DFT results

SOGGA predicts that RhPdCuAl (F-43m) has a lowest optical phonon at the zone centre (negative if imaginary) of 182.5 cm⁻¹.